| Formula | Symmetry | Functional | Volume of the unit cell (Z = 4) [Å³] | Volume per atom [Å³] |
|---|---|---|---|---|
| tungsten(IV) sulfide (WS₂) | Pmn2₁ | PBE+D3(BJ) | 213.2 | 17.76 |